First-principles data

Compound & Symmetry & Case & Functional & Remark & Result \\
\hline
Rb3LaU2Se6 & #12 & - & r2SCAN+rVV10 & - & magnetic moment at the La site 0.05 μB; magnetic moment at the U site 2.68 μB \\
amorphous ZrO2 with a crystalline MoWC2 overlayer, with 4.5 interfacial O atoms per nm² & - & - & r²SCAN & a learned potential made the glass; this method failed its lab check & effective metal work function 4.315 eV \\
LaMoO4F (lanthanum fluoride molybdate) & #12 & (110) facet, top layer half a plane of O, then half a plane of O and Mo, from the bulk band edges & HSE06 & - & surface electron affinity 4.14 eV \\
Bi2O2Te(112) on Bi2O3(010) & - & - & r2SCAN+rVV10 & - & ideal work of separation (W_sep) 0.67 J m-2; shortest interfacial contact distance 2.21 Å \\
Ca2Sb & #139 & electron transport & HSE06 + SOC & - & S (300 K, doping 1e+18 cm⁻³) -514 uV/K; S (300 K, doping 1e+19 cm⁻³) -317 uV/K; S (300 K, doping 1e+20 cm⁻³) -132 uV/K; S (300 K, doping 1e+21 cm⁻³) -32 uV/K \\
Na4BiH & C2/m & - & r2SCAN+rVV10 & - & calculated lowest direct bandgap including spin-orbit interaction 1.05 eV \\
Rb3FeS3 & #64 & - & r2SCAN+rVV10 & - & linear pressure coefficient of Eg -7.7 meV/GPa; calculated V(dE_g/dV) 0.16 eV; calculated derivative of the smallest direct gap with respect to ln V 0.16 eV; logarithmic derivative of the magnetic moment with respect to volume 0.13; K 20.9 GPa \\
Nb4Ru5Al & #123 & - & r²SCAN & - & niobium 4d occupation number per atom 4.0; centre of gravity of the occupied Nb 4d states with respect to the Fermi energy -3.39 eV; ruthenium 4d occupation number per atom 7.3; centre of gravity of the occupied Ru 4d states with respect to the Fermi energy -3.27 eV; aluminum 3p occupation number per atom 2.1; centre of gravity of the occupied Al 3p states with respect to the Fermi energy -4.11 eV \\
Ca2AsPS6 & #146 & (0001)-plane biaxial strain: -1% & MACE-MPA-0+D3(BJ) (machine-learned potential) & - & atomic volume 22.7 Å3/atom \\
KDy2Cl7 & #14 & - & r2SCAN+rVV10 & without LO-TO splitting & highest-frequency Γ mode without LO–TO splitting 279 cm⁻¹ \\
NaLuS2(10-14)/tetragonal BaTiO3(110) heterointerface, fit 3 & - & - & r2SCAN+rVV10 with HSE06 band edges & - & valence band offset ΔEv (positive if lower in the substrate) 1.93 eV; conduction band offset ΔEc (positive if lower in the substrate) 1.89 eV \\
Na2HAt & #129 & - & r²SCAN & - & energy above the hull (EAH) 20 meV/atom; crystal density 4.27 g/cm3; E_form (SOC) -0.704 eV atom⁻¹ \\